Computed values

When Nb5B6 (space group Cmmm) is calculated with r2SCAN meta-GGA, the unit cell volume (Z = 2) is 237.5 Å³.